Calculations on KCu4In4 in I4/m with DFT (r2SCAN) yield a volume of the unit cell (18 atoms) of 414.4 Å³. With HISS, we obtain for Lu4C3 in I-43d a volume of the unit cell (Z = 4) of 440.9 Å³. Calculations on olivine Mg2GeO4 with hybrid DFT (HSE06) yield a unit-cell volume (28 atoms) of 305.5 Å³. Calculations on NbMo3S4Se4 in P3m1 with PBE+D3(BJ) yield a unit cell volume (12 atoms) of 224.9 Å³.